Simulation summary

crystal & space group & system & theory & remark & result \\
\hline
C-type yttria & - & (Ca$_{\mathrm{Y}}$–Ge$_{\mathrm{Y}}$) defect complex & r²SCAN & some electrons of Ca_Y–Ge_Y(-4) may be the host's own; some electrons of Ge_Y(-3) may be the host's own & E$_{bind}$ ((Ca$_{\mathrm{Y}}$-Ge$_{\mathrm{Y}}$)[-4] from Ca$_{\mathrm{Y}}$[-1] + Ge$_{\mathrm{Y}}$[-3], positive = bound) -0.61 eV \\
rutile TiO2 & P42/mnm & vacancy of Ti next to interstitial H & r²SCAN & sensitive to the host's soft mode; the host may rearrange around v_Ti–H_i(+1); the host may rearrange around v_Ti(0) & E$_{bind}$ ((V$_{\mathrm{Ti}}$-H$_{\mathrm{i}}$)[+1] from V$_{\mathrm{Ti}}$[0] + H$_{\mathrm{i}}$[+1], positive = bound) 0.45 eV \\
ferroelectric orthorhombic hafnia & - & (Sc$_{\mathrm{Hf}}$–Sr$_{\mathrm{Hf}}$) defect complex & HSE & - & E$_{bind}$ ((Sc$_{\mathrm{Hf}}$-Sr$_{\mathrm{Hf}}$)[0] from Sc$_{\mathrm{Hf}}$[0] + Sr$_{\mathrm{Hf}}$[0], positive = bound) 0.68 eV; E$_{bind}$ ((Sc$_{\mathrm{Hf}}$-Sr$_{\mathrm{Hf}}$)[-1] from Sc$_{\mathrm{Hf}}$[-1] + Sr$_{\mathrm{Hf}}$[0], positive = bound) 0.57 eV; E$_{bind}$ ((Sc$_{\mathrm{Hf}}$-Sr$_{\mathrm{Hf}}$)[-3] from Sc$_{\mathrm{Hf}}$[-1] + Sr$_{\mathrm{Hf}}$[-2], positive = bound) -0.29 eV \\
magnesia (MgO) & - & (Al$_{\mathrm{Mg}}$–V$_{\mathrm{O}}$) defect complex & r²SCAN & - & E$_{bind}$ ((Al$_{\mathrm{Mg}}$-V$_{\mathrm{O}}$)[+3] from Al$_{\mathrm{Mg}}$[+1] + V$_{\mathrm{O}}$[+2], positive = bound) -0.78 eV; E$_{bind}$ ((Al$_{\mathrm{Mg}}$-V$_{\mathrm{O}}$)[+2] from Al$_{\mathrm{Mg}}$[+1] + V$_{\mathrm{O}}$[+1], positive = bound) -0.46 eV; E$_{bind}$ ((Al$_{\mathrm{Mg}}$-V$_{\mathrm{O}}$)[+1] from Al$_{\mathrm{Mg}}$[+1] + V$_{\mathrm{O}}$[0], positive = bound) 0.06 eV \\
bixbyite indium(III) oxide & - & (Si$_{\mathrm{In}}$–F$_{\mathrm{i}}$) defect complex & HSE & the host may rearrange around Si_In–F_i(+1); Si_In–F_i can rearrange into a lower defect; F_i can rearrange into a lower defect & E$_{bind}$ ((Si$_{\mathrm{In}}$-F$_{\mathrm{i}}$)[+1] from Si$_{\mathrm{In}}$[+1] + F$_{\mathrm{i}}$[0], positive = bound) 1.05 eV \\
monoclinic IGZO (InGaZnO$_4$) & P2/m & (Li$_{\mathrm{Zn}}$–Li$_{\mathrm{Zn}}$) defect complex, ordered arrangement of the alloy atoms & HSE & the host may rearrange around Li_Zn–Li_Zn(0) & E$_{bind}$ (neutral defects, positive = bound) 0.32 eV \\
4H-silicon carbide & P6$_3$mc & (Mg$_{\mathrm{Si}}$–Mg$_{\mathrm{Si}}$) defect complex & HSE & Mg_Si–Mg_Si can rearrange into a lower defect & E$_{bind}$ (Fermi level at the valence band maximum, positive = bound) -0.24 eV; E$_{bind}$ (Fermi level in the middle of the gap, positive = bound) -0.90 eV; E$_{bind}$ (neutral defects, positive = bound) 0.14 eV \\
monoclinic zirconium dioxide & - & (C$_{\mathrm{O}}$–Ca$_{\mathrm{Zr}}$) defect complex & HSE & the host may rearrange around Ca_Zr(0) & E$_{bind}$ (neutral defects, positive = bound) 4.78 eV \\
β-Si3N4 & P63/m & Ge on Si's site next to interstitial O & HSE & the host may rearrange around Ge_Si–O_i(-2); the host may rearrange around O_i(-2) & E$_{bind}$ (Fermi level in the middle of the gap, positive = bound) 0.17 eV; E$_{bind}$ (Fermi level at the conduction band minimum, positive = bound) -1.89 eV \\
aluminum nitride (AlN) & - & (Ge$_{\mathrm{Al}}$–Zr$_{\mathrm{Al}}$) defect complex & HSE & the host may rearrange around Ge_Al–Zr_Al(-2) & E$_{bind}$ ((Ge$_{\mathrm{Al}}$-Zr$_{\mathrm{Al}}$)[-2] from Ge$_{\mathrm{Al}}$[-1] + Zr$_{\mathrm{Al}}$[-1], positive = bound) 1.28 eV \\
low quartz (silicon dioxide) & - & (Ga$_{\mathrm{Si}}$–Mg$_{\mathrm{Si}}$) defect complex & HSE & Ga_Si–Mg_Si(-3) may not be converged & E$_{bind}$ (Fermi level at the conduction band minimum, positive = bound) -2.12 eV \\
silicon (Si) & - & (In$_{\mathrm{Si}}$–Na$_{\mathrm{i}}$) defect complex & HSE & - & E$_{bind}$ ((In$_{\mathrm{Si}}$-Na$_{\mathrm{i}}$)[0] from In$_{\mathrm{Si}}$[-1] + Na$_{\mathrm{i}}$[+1], positive = bound) 0.67 eV \\
cubic Sc2O3 & Ia-3 & F on O's site next to a vacancy of O & PBE0 & - & E$_{bind}$ ((F$_{\mathrm{O}}$-V$_{\mathrm{O}}$)[+3] from F$_{\mathrm{O}}$[+1] + V$_{\mathrm{O}}$[+2], positive = bound) -0.43 eV; E$_{bind}$ ((F$_{\mathrm{O}}$-V$_{\mathrm{O}}$)[+2] from F$_{\mathrm{O}}$[+1] + V$_{\mathrm{O}}$[+1], positive = bound) -0.22 eV; E$_{bind}$ ((F$_{\mathrm{O}}$-V$_{\mathrm{O}}$)[+1] from F$_{\mathrm{O}}$[+1] + V$_{\mathrm{O}}$[0], positive = bound) 0.02 eV; E$_{bind}$ ((F$_{\mathrm{O}}$-V$_{\mathrm{O}}$)[0] from F$_{\mathrm{O}}$[0] + V$_{\mathrm{O}}$[0], positive = bound) 0.23 eV; E$_{bind}$ ((F$_{\mathrm{O}}$-V$_{\mathrm{O}}$)[-1] from F$_{\mathrm{O}}$[-1] + V$_{\mathrm{O}}$[0], positive = bound) 0.17 eV \\
ordered Hf$_{0.5}$Zr$_{0.5}$O$_2$ & Pc & (Al$_{\mathrm{Zr}}$–Ti$_{\mathrm{Hf}}$) defect complex, ordered arrangement of the alloy atoms & PBE0 & the host may rearrange around Al_Zr–Ti_Hf(+1) & E$_{bind}$ ((Al$_{\mathrm{Zr}}$-Ti$_{\mathrm{Hf}}$)[+1] from Al$_{\mathrm{Zr}}$[0] + Ti$_{\mathrm{Hf}}$[+1], positive = bound) 0.23 eV \\
Si2N2O & Cmc21 & F on O's site next to a vacancy of Si & r²SCAN & v_Si(-3) may not be converged; v_Si can rearrange into a lower defect & E$_{bind}$ ((F$_{\mathrm{O}}$-V$_{\mathrm{Si}}$)[-2] from F$_{\mathrm{O}}$[+1] + V$_{\mathrm{Si}}$[-3], positive = bound) 4.68 eV \\
corundum (aluminum oxide) & - & (Zn$_{\mathrm{Al}}$–Zr$_{\mathrm{Al}}$) defect complex & PBE0 & - & E$_{bind}$ ((Zn$_{\mathrm{Al}}$-Zr$_{\mathrm{Al}}$)[+2] from Zn$_{\mathrm{Al}}$[+1] + Zr$_{\mathrm{Al}}$[+1], positive = bound) -0.13 eV; E$_{bind}$ ((Zn$_{\mathrm{Al}}$-Zr$_{\mathrm{Al}}$)[+1] from Zn$_{\mathrm{Al}}$[0] + Zr$_{\mathrm{Al}}$[+1], positive = bound) 0.30 eV; E$_{bind}$ ((Zn$_{\mathrm{Al}}$-Zr$_{\mathrm{Al}}$)[0] from Zn$_{\mathrm{Al}}$[-1] + Zr$_{\mathrm{Al}}$[+1], positive = bound) 0.73 eV; E$_{bind}$ ((Zn$_{\mathrm{Al}}$-Zr$_{\mathrm{Al}}$)[-1] from Zn$_{\mathrm{Al}}$[-1] + Zr$_{\mathrm{Al}}$[0], positive = bound) 0.23 eV \\
zinc telluride (ZnTe) & - & (V$_{\mathrm{Te}}$–V$_{\mathrm{Zn}}$) defect complex & r²SCAN & v_Te can rearrange into a lower defect & E$_{bind}$ ((V$_{\mathrm{Te}}$-V$_{\mathrm{Zn}}$)[0] from V$_{\mathrm{Te}}$[+2] + V$_{\mathrm{Zn}}$[-2], positive = bound) 1.74 eV; E$_{bind}$ ((V$_{\mathrm{Te}}$-V$_{\mathrm{Zn}}$)[-2] from V$_{\mathrm{Te}}$[0] + V$_{\mathrm{Zn}}$[-2], positive = bound) 0.73 eV \\
β-gallium(III) oxide & C2/m & (C$_{\mathrm{O}}$–Ga$_{\mathrm{i}}$) defect complex & HSE & C_O–Ga_i(+7) may not be converged; C_O(+5) may not be converged & E$_{bind}$ (Fermi level at the host's own trapped hole's level, positive = bound) -2.75 eV \\
hexagonal lanthana & - & (Si$_{\mathrm{La}}$–H$_{\mathrm{i}}$) defect complex & PBE0 & - & E$_{bind}$ ((Si$_{\mathrm{La}}$-H$_{\mathrm{i}}$)[+2] from Si$_{\mathrm{La}}$[+1] + H$_{\mathrm{i}}$[+1], positive = bound) 0.78 eV; E$_{bind}$ ((Si$_{\mathrm{La}}$-H$_{\mathrm{i}}$)[0] from Si$_{\mathrm{La}}$[+1] + H$_{\mathrm{i}}$[-1], positive = bound) 0.36 eV; E$_{bind}$ ((Si$_{\mathrm{La}}$-H$_{\mathrm{i}}$)[-2] from Si$_{\mathrm{La}}$[-1] + H$_{\mathrm{i}}$[-1], positive = bound) 0.20 eV \\
zinc(II) oxide (ZnO) & - & (V$_{\mathrm{O}}$–V$_{\mathrm{Zn}}$) defect complex & r²SCAN & - & E$_{bind}$ ((V$_{\mathrm{O}}$-V$_{\mathrm{Zn}}$)[+1] from V$_{\mathrm{O}}$[+2] + V$_{\mathrm{Zn}}$[-1], positive = bound) 2.02 eV; E$_{bind}$ ((V$_{\mathrm{O}}$-V$_{\mathrm{Zn}}$)[0] from V$_{\mathrm{O}}$[+2] + V$_{\mathrm{Zn}}$[-2], positive = bound) 2.61 eV \\
gallium(III) arsenide (GaAs) & - & (Be$_{\mathrm{Ga}}$–Mg$_{\mathrm{Ga}}$) defect complex & HSE & - & E$_{bind}$ ((Be$_{\mathrm{Ga}}$-Mg$_{\mathrm{Ga}}$)[-2] from Be$_{\mathrm{Ga}}$[-1] + Mg$_{\mathrm{Ga}}$[-1], positive = bound) -0.27 eV \\
gallium antimonide (GaSb) & - & (Si$_{\mathrm{Sb}}$–Zn$_{\mathrm{Ga}}$) defect complex & HSE & - & E$_{bind}$ (Fermi level at the valence band maximum, positive = bound) -0.44 eV; E$_{bind}$ (Fermi level in the middle of the gap, positive = bound) -0.44 eV; E$_{bind}$ (Fermi level at the conduction band minimum, positive = bound) -0.44 eV; E$_{bind}$ (neutral defects, positive = bound) -0.44 eV \\
zircon (ZrSiO$_4$) & - & (La$_{\mathrm{Zr}}$–P$_{\mathrm{Si}}$) defect complex & HSE & some electrons of P_Si(-3) may be the host's own & E$_{bind}$ (Fermi level at the host's own trapped electron's level, positive = bound) -0.18 eV \\
quartz-type germania & - & (Y$_{\mathrm{Ge}}$–V$_{\mathrm{O}}$) defect complex & HSE & a lower state of Y_Ge–v_O(+2) may be missing; Y_Ge can rearrange into a lower defect; the host may rearrange around Y_Ge(+2); a lower state of Y_Ge(+2) may be missing & E$_{bind}$ (Fermi level at the host's own trapped hole's level, positive = bound) 0.26 eV \\
wurtzite GaN & P63mc & B on Ga's site next to Li on Ga's site & r²SCAN & the host may rearrange around B_Ga–Li_Ga(+2) & E$_{bind}$ ((B$_{\mathrm{Ga}}$-Li$_{\mathrm{Ga}}$)[+2] from B$_{\mathrm{Ga}}$[+1] + Li$_{\mathrm{Ga}}$[+1], positive = bound) 0.15 eV \\
gallium(III) phosphide (GaP) & - & (O$_{\mathrm{P}}$–V$_{\mathrm{P}}$) defect complex & HSE & the host may rearrange around O_P–v_P(+2); O_P–v_P can rearrange into a lower defect; v_P can rearrange into a lower defect & E$_{bind}$ ((O$_{\mathrm{P}}$-V$_{\mathrm{P}}$)[+2] from O$_{\mathrm{P}}$[+1] + V$_{\mathrm{P}}$[+1], positive = bound) 0.25 eV \\
cubic carbon (C) & Fd-3m & (B$_{\mathrm{C}}$–N$_{\mathrm{C}}$) defect complex & HSE & - & E$_{bind}$ ((B$_{\mathrm{C}}$-N$_{\mathrm{C}}$)[0] from B$_{\mathrm{C}}$[-1] + N$_{\mathrm{C}}$[+1], positive = bound) 2.25 eV; E$_{bind}$ ((B$_{\mathrm{C}}$-N$_{\mathrm{C}}$)[-1] from B$_{\mathrm{C}}$[-1] + N$_{\mathrm{C}}$[0], positive = bound) 0.90 eV \\
α-calcium fluoride & - & (La$_{\mathrm{Ca}}$–V$_{\mathrm{Ca}}$) defect complex & r²SCAN & the host may rearrange around La_Ca–v_Ca(+1); the host may rearrange around v_Ca(0) & E$_{bind}$ ((La$_{\mathrm{Ca}}$-V$_{\mathrm{Ca}}$)[+1] from La$_{\mathrm{Ca}}$[+1] + V$_{\mathrm{Ca}}$[0], positive = bound) 0.39 eV \\
zinc-blende InP & F-43m & Be on In's site next to Be on In's site & HSE & the host may rearrange around Be_In–Be_In(0) & E$_{bind}$ (Fermi level at the valence band maximum, positive = bound) 0.43 eV; E$_{bind}$ (neutral defects, positive = bound) 0.43 eV \\
rutile SnO2 & P42/mnm & Sb on Sn's site next to a vacancy of Sn & HSE & Sb_Sn–v_Sn can rearrange into a lower defect; v_Sn(-4) may not be converged; v_Sn can rearrange into a lower defect & E$_{bind}$ ((Sb$_{\mathrm{Sn}}$-V$_{\mathrm{Sn}}$)[-3] from Sb$_{\mathrm{Sn}}$[+1] + V$_{\mathrm{Sn}}$[-4], positive = bound) 1.98 eV \\
CuAu-I ordered In$_{0.5}$Ga$_{0.5}$As & - & (Si$_{\mathrm{Ga}}$–Te$_{\mathrm{As}}$) defect complex, ordered arrangement of the alloy atoms & HSE & - & E$_{bind}$ ((Si$_{\mathrm{Ga}}$-Te$_{\mathrm{As}}$)[+2] from Si$_{\mathrm{Ga}}$[+1] + Te$_{\mathrm{As}}$[+1], positive = bound) -0.46 eV \\